DFT results

Formula & Symmetry & Theory & Result \\
\hline
PdSiS3 & C2/m & r²SCAN+rVV10 & vibrational contribution to the free energy at 50 K 51 meV/atom; vibrational contribution to the free energy at 100 K 48 meV/atom; vibrational contribution to the free energy at 200 K 36 meV/atom; vibrational contribution to the free energy at 298 K 14 meV/atom; vibrational contribution to the free energy at 600 K -91 meV/atom; vibrational contribution to the free energy at 1000 K -288 meV/atom \\
Y3HfN4 & Cmmm & DFT (r2SCAN) & vibrational contribution to the free energy at 50 K 58 meV/atom; vibrational contribution to the free energy at 100 K 56 meV/atom; vibrational contribution to the free energy at 200 K 47 meV/atom; vibrational contribution to the free energy at 298 K 29 meV/atom; vibrational contribution to the free energy at 600 K -62 meV/atom; vibrational contribution to the free energy at 1000 K -240 meV/atom \\
K(NH3)2NH2 & C2221 & r²SCAN+rVV10 & vibrational contribution to the free energy at 50 K 225 meV/atom; vibrational contribution to the free energy at 100 K 223 meV/atom; vibrational contribution to the free energy at 200 K 216 meV/atom; vibrational contribution to the free energy at 298 K 203 meV/atom; vibrational contribution to the free energy at 600 K 140 meV/atom; vibrational contribution to the free energy at 1000 K 19 meV/atom \\
MnInGaO4 & Imma & r²SCAN+U & vibrational contribution to the free energy at 50 K 62 meV/atom; vibrational contribution to the free energy at 100 K 60 meV/atom; vibrational contribution to the free energy at 200 K 51 meV/atom; vibrational contribution to the free energy at 298 K 35 meV/atom; vibrational contribution to the free energy at 600 K -53 meV/atom; vibrational contribution to the free energy at 1000 K -226 meV/atom \\
Tl3BO3 & P63/m & DFT (r2SCAN) & vibrational contribution to the free energy at 50 K 58 meV/atom; vibrational contribution to the free energy at 100 K 52 meV/atom; vibrational contribution to the free energy at 200 K 28 meV/atom; vibrational contribution to the free energy at 298 K -4 meV/atom; vibrational contribution to the free energy at 600 K -139 meV/atom; vibrational contribution to the free energy at 1000 K -372 meV/atom \\
MoCl3 & P-31c & r²SCAN+U+rVV10 & vibrational contribution to the free energy at 50 K 36 meV/atom; vibrational contribution to the free energy at 100 K 32 meV/atom; vibrational contribution to the free energy at 200 K 14 meV/atom; vibrational contribution to the free energy at 298 K -13 meV/atom; vibrational contribution to the free energy at 600 K -141 meV/atom; vibrational contribution to the free energy at 1000 K -369 meV/atom \\
Na2CrF4 & P21/c & r²SCAN+U & vibrational contribution to the free energy at 50 K 44 meV/atom; vibrational contribution to the free energy at 100 K 42 meV/atom; vibrational contribution to the free energy at 200 K 29 meV/atom; vibrational contribution to the free energy at 298 K 6 meV/atom; vibrational contribution to the free energy at 600 K -104 meV/atom; vibrational contribution to the free energy at 1000 K -308 meV/atom \\
CaMn2As2 & P-3m1 & DFT (r2SCAN) & vibrational contribution to the free energy at 50 K 30 meV/atom; vibrational contribution to the free energy at 100 K 26 meV/atom; vibrational contribution to the free energy at 200 K 8 meV/atom; vibrational contribution to the free energy at 298 K -21 meV/atom; vibrational contribution to the free energy at 600 K -155 meV/atom; vibrational contribution to the free energy at 1000 K -392 meV/atom \\
Bi2Nb3S6 & P63/mcm & DFT (r2SCAN) & vibrational contribution to the free energy at 50 K 42 meV/atom; vibrational contribution to the free energy at 100 K 39 meV/atom; vibrational contribution to the free energy at 200 K 23 meV/atom; vibrational contribution to the free energy at 298 K -3 meV/atom; vibrational contribution to the free energy at 600 K -121 meV/atom; vibrational contribution to the free energy at 1000 K -337 meV/atom \\
AlPSe4 & I222 & r²SCAN+rVV10 & vibrational contribution to the free energy at 50 K 37 meV/atom; vibrational contribution to the free energy at 100 K 31 meV/atom; vibrational contribution to the free energy at 200 K 9 meV/atom; vibrational contribution to the free energy at 298 K -23 meV/atom; vibrational contribution to the free energy at 600 K -162 meV/atom; vibrational contribution to the free energy at 1000 K -404 meV/atom \\
ZnMn2GaO6 & P1 & r²SCAN+U & vibrational contribution to the free energy at 50 K 69 meV/atom; vibrational contribution to the free energy at 100 K 68 meV/atom; vibrational contribution to the free energy at 200 K 61 meV/atom; vibrational contribution to the free energy at 298 K 47 meV/atom; vibrational contribution to the free energy at 600 K -31 meV/atom; vibrational contribution to the free energy at 1000 K -190 meV/atom \\
SrNi4O8 & R-3m & r²SCAN+U & vibrational contribution to the free energy at 50 K 77 meV/atom; vibrational contribution to the free energy at 100 K 76 meV/atom; vibrational contribution to the free energy at 200 K 70 meV/atom; vibrational contribution to the free energy at 298 K 58 meV/atom; vibrational contribution to the free energy at 600 K -14 meV/atom; vibrational contribution to the free energy at 1000 K -164 meV/atom \\
ReBr3 & R-3m & r²SCAN+rVV10 & vibrational contribution to the free energy at 50 K 26 meV/atom; vibrational contribution to the free energy at 100 K 20 meV/atom; vibrational contribution to the free energy at 200 K -3 meV/atom; vibrational contribution to the free energy at 298 K -38 meV/atom; vibrational contribution to the free energy at 600 K -188 meV/atom; vibrational contribution to the free energy at 1000 K -447 meV/atom \\
AlVO4 & I-4 & DFT (r2SCAN) & vibrational contribution to the free energy at 50 K 83 meV/atom; vibrational contribution to the free energy at 100 K 80 meV/atom; vibrational contribution to the free energy at 200 K 70 meV/atom; vibrational contribution to the free energy at 298 K 53 meV/atom; vibrational contribution to the free energy at 600 K -32 meV/atom; vibrational contribution to the free energy at 1000 K -198 meV/atom \\
Ta4Fe4Si7 & I4/mmm & DFT (r2SCAN) & vibrational contribution to the free energy at 50 K 48 meV/atom; vibrational contribution to the free energy at 100 K 46 meV/atom; vibrational contribution to the free energy at 200 K 35 meV/atom; vibrational contribution to the free energy at 298 K 14 meV/atom; vibrational contribution to the free energy at 600 K -88 meV/atom; vibrational contribution to the free energy at 1000 K -282 meV/atom \\
CaNbSbO6 & P-31c & DFT (r2SCAN) & vibrational contribution to the free energy at 50 K 69 meV/atom; vibrational contribution to the free energy at 100 K 68 meV/atom; vibrational contribution to the free energy at 200 K 59 meV/atom; vibrational contribution to the free energy at 298 K 43 meV/atom; vibrational contribution to the free energy at 600 K -41 meV/atom; vibrational contribution to the free energy at 1000 K -208 meV/atom \\
C4H10CdCl4F6N2 & C2/c & r²SCAN+rVV10 & vibrational contribution to the free energy at 50 K 174 meV/atom; vibrational contribution to the free energy at 100 K 172 meV/atom; vibrational contribution to the free energy at 200 K 161 meV/atom; vibrational contribution to the free energy at 298 K 145 meV/atom; vibrational contribution to the free energy at 600 K 71 meV/atom; vibrational contribution to the free energy at 1000 K -67 meV/atom \\
ZnTi2O2(PO4)2 & Fdd2 & DFT (r2SCAN) & vibrational contribution to the free energy at 50 K 87 meV/atom; vibrational contribution to the free energy at 100 K 85 meV/atom; vibrational contribution to the free energy at 200 K 77 meV/atom; vibrational contribution to the free energy at 298 K 62 meV/atom; vibrational contribution to the free energy at 600 K -14 meV/atom; vibrational contribution to the free energy at 1000 K -168 meV/atom \\
Pb2Se5 & P1 & r²SCAN+rVV10 & vibrational contribution to the free energy at 50 K 16 meV/atom; vibrational contribution to the free energy at 200 K -26 meV/atom; vibrational contribution to the free energy at 298 K -70 meV/atom; vibrational contribution to the free energy at 600 K -252 meV/atom; vibrational contribution to the free energy at 1000 K -552 meV/atom \\
ZnGeF6 & R-3 & DFT (r2SCAN) & vibrational contribution to the free energy at 50 K 58 meV/atom; vibrational contribution to the free energy at 100 K 56 meV/atom; vibrational contribution to the free energy at 200 K 46 meV/atom; vibrational contribution to the free energy at 298 K 27 meV/atom; vibrational contribution to the free energy at 600 K -68 meV/atom; vibrational contribution to the free energy at 1000 K -250 meV/atom \\
Na8SnP4 & Fd-3m & DFT (r2SCAN) & vibrational contribution to the free energy at 50 K 30 meV/atom; vibrational contribution to the free energy at 100 K 26 meV/atom; vibrational contribution to the free energy at 200 K 7 meV/atom; vibrational contribution to the free energy at 298 K -23 meV/atom; vibrational contribution to the free energy at 600 K -158 meV/atom; vibrational contribution to the free energy at 1000 K -397 meV/atom \\
laurionite (Pb(OH)Cl) & - & DFT (r2SCAN) & vibrational contribution to the free energy at 50 K 98 meV/atom; vibrational contribution to the free energy at 100 K 93 meV/atom; vibrational contribution to the free energy at 200 K 73 meV/atom; vibrational contribution to the free energy at 298 K 45 meV/atom; vibrational contribution to the free energy at 600 K -77 meV/atom; vibrational contribution to the free energy at 1000 K -293 meV/atom \\
YPtSn & P-62m & DFT (r2SCAN) & vibrational contribution to the free energy at 50 K 22 meV/atom; vibrational contribution to the free energy at 100 K 16 meV/atom; vibrational contribution to the free energy at 200 K -9 meV/atom; vibrational contribution to the free energy at 298 K -45 meV/atom; vibrational contribution to the free energy at 600 K -201 meV/atom; vibrational contribution to the free energy at 1000 K -468 meV/atom \\
C8H12FeK2N12 & R-3 & r²SCAN+rVV10 & vibrational contribution to the free energy at 50 K 181 meV/atom; vibrational contribution to the free energy at 100 K 179 meV/atom; vibrational contribution to the free energy at 200 K 170 meV/atom; vibrational contribution to the free energy at 298 K 156 meV/atom; vibrational contribution to the free energy at 600 K 87 meV/atom; vibrational contribution to the free energy at 1000 K -47 meV/atom \\